Computed values

Compound, Space group, Case, Functional, Result
CuInSr, "C2/m, No. 12", -, r2SCAN, Sr 4d partial density of states at the Fermi level per eV per Sr atom 0.54; Cu 3d partial density of states at the Fermi level per eV per Cu atom 0.098; In 5s partial density of states at the Fermi level per eV per In atom 0.054; In 5p partial density of states at the Fermi level per eV per In atom 0.74
VOF, P21/c, -, r2SCAN+U, m_e* along b 4.8 m0; conduction-band effective mass normal to the (001) plane 10 m0; electron mass parallel to the a-axis 39 m0
Er2HfS5, "Pnma, No. 62", antisite Hf on the Er sublattice (HfEr), r2SCAN with HSE06 band edges, non-4f unpaired-electron count for net charge +1 0.00; non-4f unpaired-electron count for net charge 0 1
Sc3Ir2Cu, P4/mmm, "(110) surface, 6.7 Å film", PBEsol, surface formation energy 1.72 J m-2